First-principles data

Q: What does DFT-r2SCAN give for Ag2Sb2O7 in R-3m, no. 166?
A: The cell volume V (hexagonal axes) is 812.5 Å³ and the number of formula units Z is 6.

Task: estimate the DFT-HSE06 result for AuMg4 in I4/mmm.
Answer: cell volume V 204.9 Å³, number of formula units Z 2 and volume per atom 20.49 Å³

Task: estimate the MS-PBEl result for HfNbInC in P-3m1, no. 164.
Answer: cell volume V 132.5 Å³ and number of atoms in the cell 8

Task: estimate the DFT-r2SCAN result for Li2UW2O10 in P-1.
Answer: cell volume V (15 atoms) 221.7 Å³ and volume per atom 14.78 Å³

Task: estimate the r2SCAN+rVV10 result for SrPdS2 in I41/amd.
Answer: cell volume V (Z = 8) 671.0 Å³

Task: estimate the DFT-r2SCAN result for CaBiS2Br in C2/m, no. 12.
Answer: cell volume V (20 atoms) 553.0 Å³

Q: What does SevenNet-0 (machine-learned potential) give for ordered Cd0.5Zn0.5O in P3m1, no. 156?
A: The cell volume V (4 atoms) is 58.44 Å³.

Task: estimate the DFT-PBEsol result for potassium niobate in P4mm, no. 99.
Answer: cell volume V (5 atoms) 64.00 Å³

Task: estimate the DFT (LDA) result for In3AlAs4 in P1, no. 1.
Answer: cell volume V 211.4 Å³, number of formula units Z 1 and volume per atom 26.43 Å³

Task: estimate the DFT-HSE06 result for CaPbBi4Nb4O18 in Cm, no. 8.
Answer: cell volume V (56 atoms) 776.2 Å³

Task: estimate the TM result for Sc2AsSb in R-3m, no. 166.
Answer: cell volume V (hexagonal axes) 268.0 Å³ and number of formula units Z 3

Q: What does DFT-r2SCAN give for InZrN in P3m1?
A: The cell volume V is 205.0 Å³, the number of formula units Z is 4 and the volume per atom is 17.08 Å³.

Task: estimate the DFT-PBE result for potassium chloride.
Answer: cell volume V 259.6 Å³ and number of formula units Z 4

Task: estimate the DFT-PBE result for Sn4S3O5 in P1, no. 1.
Answer: cell volume V (12 atoms) 197.5 Å³

Task: estimate the rev-vdW-DF2 result for WTiS2Se2 in P3m1, no. 156.
Answer: cell volume V 118.6 Å³ and number of formula units Z 1

Task: estimate the DFT-r2SCAN result for ZrAuSn2 in P4/nmm, no. 129.
Answer: cell volume V (8 atoms) 172.0 Å³

Task: estimate the DFT-r2SCAN result for sodalite-type tetracalcium trialuminate.
Answer: cell volume V 679.9 Å³, number of atoms in the cell 46 and volume per atom 14.78 Å³

Q: What does DFT-r2SCAN give for Ti3CrC in Cmcm, no. 63?
A: The cell volume V (20 atoms) is 286.2 Å³.

Q: What does r2SCAN+rVV10 give for TiMo3S2Te6 in P3m1?
A: The cell volume V is 287.5 Å³ and the number of formula units Z is 1.

Q: What does DFT (LDA) give for VAu5Ag2 in I4/mmm, no. 139?
A: The cell volume V (Z = 2) is 257.2 Å³.

Task: estimate the PET-OMAD-S+D3(BJ) (machine-learned potential) result for ordered WS0.25Se1.75 in P3m1, no. 156.
Answer: cell volume V 222.3 Å³, number of atoms in the cell 12 and volume per atom 18.53 Å³

Task: estimate the DFT-HSE06 result for Ba4SiBr4 in C2/m.
Answer: cell volume V (Z = 2) 798.8 Å³

Q: What does DFT-PBEsol give for copper indium diselenide in P3m1, no. 156?
A: The cell volume V (4 atoms) is 95.84 Å³.

Task: estimate the DFT-r2SCAN result for BaCdOS in P6_3mc, no. 186.
Answer: cell volume V 191.2 Å³, number of formula units Z 2 and volume per atom 23.90 Å³